Computed values

At the r2SCAN+rVV10 level, BaPdO2 (Cmcm) shows a unit cell volume (16 atoms) of 276.6 Å³.
At the GGA-PBEsol level, monoclinic WP2 shows a unit cell volume of 173.1 Å³, a number of formula units Z of 4 and a volume per atom of 14.42 Å³.
At the GGA-PBEsol level, Ba2BiI (R-3m) shows a unit cell volume (hexagonal axes, Z = 3) of 536.3 Å³.
According to GGA-PBEsol, NaPbSi (P6_3/mmc) has a unit cell volume of 137.0 Å³ and a number of formula units Z of 2.
At the SCAN level, KRbSn2O3 (R-3m) shows a unit cell volume (hexagonal axes, 21 atoms) of 464.1 Å³ and a volume per atom of 22.10 Å³.
At the r2SCAN meta-GGA level, Na2PtBr6 (P-31m) shows a unit cell volume of 255.1 Å³ and a number of atoms in the cell of 9.
At the PET-OMAD-S (machine-learned potential) level, BaAg2GeSe2Te2 (Fmm2) shows a unit cell volume (Z = 4) of 912.8 Å³.
At the EAM (force field) level, Fe3CoNi8 (Pmmm) shows a unit cell volume of 133.4 Å³, a number of formula units Z of 1 and a volume per atom of 11.12 Å³.
According to PET-OMAD-S (machine-learned potential), Ga2Al3BN6 (P3m1) has a unit cell volume of 120.6 Å³ and a number of atoms in the cell of 12.
According to Stillinger-Weber (force field), Hg2ZnSSe2 (P3m1) has a unit cell volume of 302.5 Å³, a number of formula units Z of 2 and a volume per atom of 25.20 Å³.
At the revPBE+D3 level, YTe3 (Cmcm) shows a unit cell volume of 451.0 Å³ and a number of formula units Z of 4.
According to PET-OMAD-S (machine-learned potential), alpha-quartz SiO2 (P3_221) has a unit cell volume of 116.0 Å³ and a number of atoms in the cell of 9.
According to r2SCAN+rVV10, Ba3Sb2Te6 (P-1) has a unit cell volume (11 atoms) of 444.7 Å³.
At the r2SCAN+rVV10 level, KSi2O4Br (R-3m) shows a unit cell volume (hexagonal axes) of 965.3 Å³ and a number of formula units Z of 6.
At the r2SCAN-L level, AgAu5TaNbS8 (P-4m2) shows a unit cell volume (16 atoms) of 430.7 Å³ and a volume per atom of 26.92 Å³.
At the DFT-LDA level, Al2B3N2P3 (Cm) shows a unit cell volume (Z = 2) of 232.8 Å³.
According to GGA-PBEsol, Fe3O4 (I41md) has a unit cell volume (Z = 4) of 288.3 Å³.
At the r2SCAN meta-GGA level, Co2Pt3Ni4 (C2/m) shows a unit cell volume (18 atoms) of 222.4 Å³ and a volume per atom of 12.36 Å³.
According to HSE06 hybrid DFT, Y2AsN (P4/mmm) has a unit cell volume of 79.32 Å³ and a number of atoms in the cell of 4.
According to r2SCAN meta-GGA, RbTiCdAs2 (Imma) has a unit cell volume (Z = 8) of 1100 Å³.
At the r2SCAN+U level, HgNiMn2O6 (C2/m) shows a unit cell volume of 258.6 Å³, a number of atoms in the cell of 20 and a volume per atom of 12.93 Å³.
According to GGA-PBEsol, Sr2PbO4 (Cmce) has a unit cell volume (Z = 4) of 449.4 Å³.
According to GGA-PBEsol, ScGa3N4 (Pm-3m) has a unit cell volume (8 atoms) of 80.44 Å³.
At the r2SCAN meta-GGA level, Li2Ni5O9 (P1) shows a unit cell volume (32 atoms) of 299.5 Å³.
According to GGA-PBE, CrVO4-type FeVO4 has a unit cell volume (24 atoms) of 295.4 Å³.
According to HSEsol, CoAu2Sn2 (P3m1) has a unit cell volume of 93.21 Å³, a number of atoms in the cell of 5 and a volume per atom of 18.64 Å³.
According to r2SCAN meta-GGA, LaCoNi4 (P6/mmm) has a unit cell volume of 254.2 Å³ and a number of atoms in the cell of 18.
At the r2SCAN+rVV10 level, AlSi2Bi (C2/m) shows a unit cell volume of 2216 Å³ and a number of atoms in the cell of 96.
According to GGA-PBE, Mg4TeSe3 (P-43m) has a unit cell volume of 229.0 Å³, a number of formula units Z of 1 and a volume per atom of 28.63 Å³.
At the MACE-MPA-0 (machine-learned potential) level, Hf2IrSi2 (C2/m) shows a unit cell volume (Z = 4) of 330.8 Å³.
At the GGA-PBE level, Pd (Fm-3m) shows a unit cell volume of 61.35 Å³, a number of atoms in the cell of 4 and a volume per atom of 15.34 Å³.
At the SevenNet-0 (machine-learned potential) level, Cr3Al (Pm-3n) shows a unit cell volume of 98.46 Å³ and a number of formula units Z of 2.